First-principles data

tetragonal Tl2ZnSnTe4 [I-42m, #121]
functional: r2SCAN+rVV10
unit cell volume: 507.4 Å³
number of atoms in the cell: 16